First-principles data

| compound | symmetry | method | result |
|---|---|---|---|
| Ga<sub>6</sub>AlPSb<sub>6</sub> | Imm2 | hybrid DFT (HSE06) | cell volume (28 atoms) 771.7 Å³ |
| ZrP<sub>2</sub> (zirconium diphosphide) | Pnma | DFT (LDA) | cell volume 191.4 Å³; number of atoms in the cell 12 |
| Tl<sub>8</sub>RuP<sub>7</sub>O<sub>16</sub>F<sub>16</sub> | Amm2 | r2SCAN+rVV10 | cell volume 1561 Å³; number of atoms in the cell 96 |
| Cd<sub>5</sub>ZnO<sub>6</sub> | P-4m2 | PBEsol0 | cell volume (Z = 1) 220.8 Å³; volume per atom 18.40 Å³ |
| Pb<sub>2</sub>Sb<sub>3</sub>O<sub>9</sub>Br | P-3 | r2SCAN+rVV10 | cell volume 499.8 Å³; number of formula units Z 2 |
| parascandolaite (potassium magnesium trifluoride) | - | DFT-PBEsol | cell volume (Z = 1) 63.26 Å³ |
| B<sub>4</sub>AsN<sub>3</sub> | P-43m | GFN1-xTB (tight binding) | cell volume 61.93 Å³; number of formula units Z 1 |
| Co<sub>5</sub>Cu<sub>3</sub> | R-3m | EAM (force field) | cell volume (hexagonal axes) 272.6 Å³; number of atoms in the cell 24; volume per atom 11.36 Å³ |
| Li2Mg(CO3)2 | C2 | PBE0 | cell volume (Z = 2) 238.5 Å³; volume per atom 10.84 Å³ |
| RbLuSn | P4/nmm | DFT (r2SCAN) | cell volume (6 atoms) 237.3 Å³ |
| C<sub>12</sub>H<sub>6</sub>Se<sub>6</sub> | C2/c | r2SCAN+D3(BJ)-ATM+SOC | cell volume (Z = 4) 1471 Å³ |
| MgSc<sub>2</sub>HfN<sub>4</sub> | P2/m | DFT (r2SCAN) | cell volume (Z = 1) 90.00 Å³ |
| Sn<sub>3</sub>PtS<sub>7</sub>Te | R3m | MACE-MPA-0 (machine-learned potential) | cell volume (hexagonal axes) 892.2 Å³; number of atoms in the cell 36 |
| LuTaO<sub>4</sub> (lutetium tantalate) | P-4m2 | DFT-PBE | cell volume 67.66 Å³; number of formula units Z 1; volume per atom 11.28 Å³ |
| BaAu<sub>11</sub> | I4<sub>1</sub>/amd | DFT (r2SCAN) | cell volume 969.1 Å³; number of formula units Z 4 |
| YPtInAl<sub>4</sub> | P4/mmm | MS-B86bl | cell volume 135.0 Å³; number of formula units Z 1 |
| Ni<sub>4</sub>Mg<sub>3</sub>In<sub>5</sub> | P-43m | DFT (LDA) | cell volume (Z = 1) 219.7 Å³; volume per atom 18.31 Å³ |
| GeSiO4 | Pmmm | DFT-PBEsol | cell volume 104.8 Å³; number of formula units Z 2 |
| CuInTe2 | I-42d | SevenNet-l3i5 (machine-learned potential) | cell volume (16 atoms) 499.6 Å³; volume per atom 31.23 Å³ |
| MnRh<sub>4</sub> | I4/m | DFT (r2SCAN) | cell volume (10 atoms) 137.4 Å³; volume per atom 13.74 Å³ |
| Ba<sub>3</sub>PtO<sub>4</sub> | I4/mmm | DFT (r2SCAN) | cell volume 291.2 Å³; number of formula units Z 2 |
| Li2CeN2 | P-3m1 | DFT-PBEsol | cell volume (5 atoms) 59.17 Å³ |
| CsPF<sub>6</sub> (cesium hexafluorophosphate) | R-3m | DFT-PBE | cell volume (hexagonal axes) 433.4 Å³; number of formula units Z 3 |
| NiAl (nickel monoaluminide) | P2<sub>1</sub>3 | MACE-MPA-0 (machine-learned potential) | cell volume 98.18 Å³; number of formula units Z 4 |